DFT results

When LaGd3Mg2Ni3 intermetallic (space group Amm2, No. 38) is calculated with r2SCAN, the cell volume V (36 atoms) is 834.8 Å³ and the volume per atom is 23.19 Å³.

When Cu2CdSnBi2 intermetallic (space group P-4m2, No. 115) is calculated with PBEsol, the conventional cell volume is 137.2 Å³ and the number of formula units Z is 1.

We ran r²SCAN+U on CrPO4 (chromium phosphate) (space group P-1, No. 2) and found that its unit cell volume is 294.5 Å³ and its number of formula units Z is 4.

When Ag7Zn3 (space group C2/m) is calculated with r2SCAN, the cell volume (20 atoms) is 326.0 Å³.

We ran OFR2 on inverse Heusler CoFe2Si (space group F-43m, No. 216) and found that its unit-cell volume (16 atoms) is 170.4 Å³.

We ran PBEsol on KZnBi intermetallic (space group P4/nmm, No. 129) and found that its conventional cell volume is 179.7 Å³, its number of formula units Z is 2 and its volume per atom is 29.95 Å³.

When Ba(O2)2 (barium superoxide) (space group R-3m, No. 166) is calculated with r²SCAN+rVV10, the volume of the unit cell (hexagonal axes) is 213.2 Å³, the number of formula units Z is 3 and the volume per atom is 14.21 Å³.

We ran r²SCAN+D3 on SiH4 (silane) (space group C2/c, No. 15) and found that its unit cell volume is 248.6 Å³ and its number of atoms in the cell is 20.

We ran BEEF-vdW on Rb2MgH4 (space group I4/mmm) and found that its volume of the unit cell is 254.9 Å³, its number of formula units Z is 2 and its volume per atom is 18.21 Å³.

When PdAuSn6 (space group R-3) is calculated with PBEsol, the unit cell volume (hexagonal axes) is 583.2 Å³, the number of formula units Z is 3 and the volume per atom is 24.30 Å³.

When the ruthenium cobalt nickel silicide Ru2CoNi2Si10 (space group R3m, No. 160) is calculated with r2SCAN, the volume of the conventional unit cell (hexagonal axes, Z = 3) is 611.1 Å³ and the volume per atom is 13.58 Å³.

We ran r²SCAN+U on the potassium nickel manganese oxide K3Ni3MnO8 (space group C2/m, No. 12) and found that its cell volume V (30 atoms) is 365.4 Å³ and its volume per atom is 12.18 Å³.